At the r2SCAN level, BaZnSnF6 [P3, #143] shows a static dielectric constant κ of 34.4.